DFT results

Within DFT-r2SCAN, La3CoIn (No. 12) is found to have a colour CIELAB (L*) of 81, a colour CIELAB (a*) of -1, a colour CIELAB (b*) of 1 and a colour CIELAB (C*) of 2. Nb6NiRu (No. 139) was studied in DFT-r2SCAN, where its colour CIELAB (L*) equals 85, its colour CIELAB (a*) equals -1, its colour CIELAB (b*) equals 6 and its colour CIELAB (C*) equals 6. Ba2Mg6Si3 (No. 189) was studied in DFT-r2SCAN, where its colour CIELAB (L*) equals 77, its colour CIELAB (a*) equals -7, its colour CIELAB (b*) equals 2 and its colour CIELAB (C*) equals 8. Zr2BiSb (No. 194) was studied in r²SCAN+rVV10, where its colour CIELAB (L*) equals 73, its colour CIELAB (a*) equals 2, its colour CIELAB (b*) equals -2 and its colour CIELAB (C*) equals 3. Within DFT-r2SCAN, RhPt3Ge4 (No. 6) is found to have a colour CIELAB (L*) of 76, a colour CIELAB (a*) of -1, a colour CIELAB (b*) of -3 and a colour CIELAB (C*) of 3. Hf4C2SbTe (No. 187) was studied in DFT-r2SCAN, where its colour CIELAB (L*) equals 75, its colour CIELAB (a*) equals 4, its colour CIELAB (b*) equals 11 and its colour CIELAB (C*) equals 12. Co3InSn2 (No. 191) was studied in DFT-r2SCAN, where its colour CIELAB (L*) equals 75, its colour CIELAB (a*) equals 0.00, its colour CIELAB (b*) equals 3 and its colour CIELAB (C*) equals 3. Zr5Ir6In (Immm) was studied in DFT-r2SCAN, where its colour CIELAB (L*) equals 78, its colour CIELAB (a*) equals 1, its colour CIELAB (b*) equals 5 and its colour CIELAB (C*) equals 5. Y4NiTe2Se (No. 10) was studied in r²SCAN+rVV10, where its colour CIELAB (L*) equals 61, its colour CIELAB (a*) equals 3, its colour CIELAB (b*) equals -1 and its colour CIELAB (C*) equals 3. Within DFT-r2SCAN, La6RhIr2Pt (R3) is found to have a colour CIELAB (L*) of 72, a colour CIELAB (a*) of -1, a colour CIELAB (b*) of -2 and a colour CIELAB (C*) of 3. Mg6ZnSb (No. 38) was studied in DFT-r2SCAN, where its colour CIELAB (L*) equals 91, its colour CIELAB (a*) equals -1, its colour CIELAB (b*) equals -1 and its colour CIELAB (C*) equals 2. Within DFT-r2SCAN, Zr3C2O (No. 12) is found to have a colour CIELAB (L*) of 68, a colour CIELAB (a*) of 11, a colour CIELAB (b*) of 23 and a colour CIELAB (C*) of 26. Within DFT-r2SCAN, Mg5PdCu4 (No. 123) is found to have a colour CIELAB (L*) of 91, a colour CIELAB (a*) of -3, a colour CIELAB (b*) of 3 and a colour CIELAB (C*) of 5. Within DFT-r2SCAN, SrYS2 (No. 123) is found to have a colour CIELAB (L*) of 46, a colour CIELAB (a*) of 35, a colour CIELAB (b*) of 38 and a colour CIELAB (C*) of 52. Within DFT-r2SCAN, NiAgZn2 (P4/mmm) is found to have a colour CIELAB (L*) of 78, a colour CIELAB (a*) of 11, a colour CIELAB (b*) of 13 and a colour CIELAB (C*) of 17. Within DFT-r2SCAN, Ca3Pd2As4 (C2/m) is found to have a colour CIELAB (L*) of 71, a colour CIELAB (a*) of -2, a colour CIELAB (b*) of 2 and a colour CIELAB (C*) of 2. Within DFT-r2SCAN, CrMnRhSi (No. 216) is found to have a colour CIELAB (L*) of 74, a colour CIELAB (a*) of -2, a colour CIELAB (b*) of -1 and a colour CIELAB (C*) of 2. Within DFT-r2SCAN, Y3Pd3Al8 (No. 12) is found to have a colour CIELAB (L*) of 79, a colour CIELAB (a*) of 1, a colour CIELAB (b*) of 3 and a colour CIELAB (C*) of 3. Within DFT-r2SCAN, TaMnFeAl (No. 216) is found to have a colour CIELAB (L*) of 75, a colour CIELAB (a*) of 4, a colour CIELAB (b*) of 0.00 and a colour CIELAB (C*) of 4. CaLa2ScSe4 (No. 10) was studied in r²SCAN+rVV10, where its colour CIELAB (L*) equals 45, its colour CIELAB (a*) equals 7, its colour CIELAB (b*) equals 12 and its colour CIELAB (C*) equals 14. Ca2InN (No. 166) was studied in DFT-r2SCAN, where its colour CIELAB (L*) equals 79, its colour CIELAB (a*) equals 4, its colour CIELAB (b*) equals 11 and its colour CIELAB (C*) equals 12. YCrMnSi2 (I-4m2) was studied in DFT-r2SCAN, where its colour CIELAB (L*) equals 75, its colour CIELAB (a*) equals 1, its colour CIELAB (b*) equals -1 and its colour CIELAB (C*) equals 1. La6Mg5Ga (Cmmm) was studied in DFT-r2SCAN, where its colour CIELAB (L*) equals 81, its colour CIELAB (a*) equals 2, its colour CIELAB (b*) equals 1 and its colour CIELAB (C*) equals 2. vulcanite copper(II) telluride was studied in r²SCAN+rVV10, where its colour CIELAB (L*) equals 68, its colour CIELAB (a*) equals 8, its colour CIELAB (b*) equals 14 and its colour CIELAB (C*) equals 16.